According to r2SCAN meta-GGA, SnNi5Ce (P6_3/mmc, #194) has a Ce-5d N(E_F) per eV per Ce atom of 0.19, a Ce-4f N(E_F) per eV per Ce atom of 0.89, a Ni-3d N(E_F) per eV per Ni atom of 0.64, a Sn-5s N(E_F) per eV per Sn atom of 0.035 and a Sn-5p N(E_F) per eV per Sn atom of 0.30.
According to r2SCAN meta-GGA, InScAg2S4 (I-4, #82) has an energy separation between the two highest valence bands of 0.11 eV.
At the PET-OMAD-S (machine-learned potential) level, GaInAu6Sc8 (C2/m, #12) shows a mean atomic volume of 19.1 A^3/atom.
According to PET-OMat-S (machine-learned potential), ZnK2GeCl6 (R3, #146) has a lowest optical phonon frequency at Γ (imaginary shown as negative) of 32.97 1/cm.